Task: estimate the r2SCAN+SOC result for MnSnF6 (space group R-3).
Answer: magnetocrystalline anisotropy constant 0.013 MJ/m³ and E_MAE 0.0094 meV per magnetic atom

Q: What does r2SCAN+SOC give for tetragonal C₁₄H₂₄FeKN₈ (space group I4/m, No. 87)?
A: The magnetocrystalline anisotropy constant is -0.031 MJ/m³ and the E_MAE is -0.087 meV per magnetic atom.

Task: estimate the r2SCAN+SOC result for Ca2MnFeO5 (space group Pnma).
Answer: magnetocrystalline anisotropy constant 0.82 MJ/m³ and E_MAE 0.28 meV per magnetic atom

Q: What does r2SCAN+SOC give for trigonal K₂LiCrH₆ (space group P3̄m1, No. 164)?
A: The magnetocrystalline anisotropy constant is -0.070 MJ/m³ and the E_MAE is -0.061 meV per magnetic atom.

Task: estimate the r2SCAN+SOC result for TaCo2Au (space group P4/mmm).
Answer: magnetocrystalline anisotropy constant -2.55 MJ/m³ and E_MAE -0.44 meV per magnetic atom

Task: estimate the r2SCAN+SOC result for La2MgRuO6 (space group R-3).
Answer: magnetocrystalline anisotropy constant -5.35 MJ/m³, E_MAE -4.1 meV per magnetic atom and spin part of the magnetisation 0.19 T

Task: estimate the r2SCAN+SOC result for monoclinic RbSrMnBr₅ (space group C2/c, No. 15).
Answer: magnetocrystalline anisotropy constant 0.037 MJ/m³, E_MAE 0.069 meV per magnetic atom and spin part of the magnetisation 0.20 T

Q: What does r2SCAN+SOC give for tetragonal LaCoN (space group P4₂/mmc, No. 131)?
A: The magnetocrystalline anisotropy constant is -0.45 MJ/m³.